Computed values

Crystal  Space group  System  Method  Seebeck coefficient at 600 K (doping 1e+18 per cm³) [μV/K]  Seebeck coefficient at 600 K (doping 1e+19 per cm³) [μV/K]  Seebeck coefficient at 600 K (doping 1e+20 per cm³) [μV/K]
ZrSnO4  Cmmm  electrons  HSE06 + spin-orbit coupling  -466  -271  -106